Simulation summary

Q: What does HSE06 give for Mg₃In₂S₆ (R3)?
A: The calculated minimum direct band gap is 2.69 eV and the calculated E_gap with SO coupling is 2.69 eV.